Calculated properties

1. BaScPt2Ga2 in P-3m1, trigonal: r2SCAN C11 154 GPa, C12 87.3 GPa, C13 47.8 GPa, C33 106 GPa, C44 12.8 GPa, C14 -0.2 GPa
2. Ti4InC2Sb in P-6m2, hexagonal: r2SCAN C11 264 GPa, C12 99.6 GPa, C13 68.9 GPa, C33 264 GPa, C44 91.9 GPa
3. Pt8Sn in I4/mmm, tetragonal: r2SCAN C11 343 GPa, C12 189 GPa, C13 224 GPa, C33 304 GPa, C44 71.5 GPa, C66 38.9 GPa
4. Ni7Rh in Fm-3m, cubic: r2SCAN C11 311 GPa, C12 174 GPa, C44 143 GPa
5. TaNb14Ru in P4/mmm, tetragonal: r2SCAN C11 274 GPa, C12 140 GPa, C13 140 GPa, C33 276 GPa, C44 22.6 GPa, C66 21.0 GPa
6. ordered Ba0.5Ca0.5PtSn in P-3m1, trigonal: r2SCAN C11 134 GPa, C12 58.0 GPa, C13 42.3 GPa, C33 70.0 GPa, C44 21.3 GPa, C14 4.4 GPa
7. Sc2CoPdGa4 in Amm2, orthorhombic: r2SCAN C11 157 GPa, C12 110 GPa, C13 75.9 GPa, C22 187 GPa, C23 61.3 GPa, C33 184 GPa
8. SrGa2Se2S2 in Cccm, orthorhombic: r2SCAN+rVV10 C44 16.6 GPa, C55 24.9 GPa, C66 25.3 GPa
9. FePt5Ga2 in Cmmm, orthorhombic: r2SCAN C44 119 GPa, C55 80.9 GPa, C66 93.3 GPa
10. Ni2PdSe6 in C2/m: r2SCAN+rVV10 C11 66.7 GPa, C12 52.3 GPa, C13 51.3 GPa, C22 161 GPa, C23 45.3 GPa, C33 131 GPa
11. YPdZn in Pnma, orthorhombic: r2SCAN C44 48.0 GPa, C55 24.1 GPa, C66 29.0 GPa
12. AgFe2GaTe4 in I-42m, tetragonal: r2SCAN+rVV10 C11 60.6 GPa, C12 45.7 GPa, C13 42.2 GPa, C33 63.4 GPa, C44 22.3 GPa, C66 21.8 GPa
13. B2 TiOs in Pm-3m, cubic: r2SCAN C11 504 GPa, C12 145 GPa, C44 128 GPa
14. ZrTi2As in Cmcm: r2SCAN C11 205 GPa, C12 80.3 GPa, C13 110 GPa, C22 276 GPa, C23 73.9 GPa, C33 224 GPa
15. Mn(H2PO4)2·4H2O in P-1: r2SCAN+U+rVV10 C45 -3.5 GPa, C46 2.9 GPa, C56 -4.6 GPa
16. CuPtF6 in P-1, triclinic: r2SCAN C24 -2.6 GPa, C25 9.2 GPa, C26 4.1 GPa, C34 3.7 GPa, C35 -7.3 GPa, C36 -3.2 GPa